Computed values

Compound & Symmetry & Method & Formation energy [eV/atom] \\
\hline
Li$_4$PtSn & P6/mmm & r2SCAN & -0.5 \\
Li2FeCrO4 & Imma & PBE & -1.8 \\